Computed values

Ru2CoAl2 (space group I4/mmm) by LDA => unit-cell volume (10 atoms) 127.5 Å³
4H-SnS2 (space group P63mc) by MACE-MPA-0+D3(BJ) (machine-learned potential) => unit-cell volume 133.1 Å³, number of atoms in the cell 6
SnPbSi2O8 (space group C2/m) by PET-OMAD-S (machine-learned potential) => cell volume (Z = 2) 248.8 Å³, volume per atom 10.37 Å³
Mg4PdAl (space group I422) by HSE06 => cell volume V 236.7 Å³, number of formula units Z 2